First-principles data

Task: estimate the r2SCAN meta-GGA result for Nb4NiSi (space group I422).
Answer: unit-cell volume (12 atoms) 191.5 Å³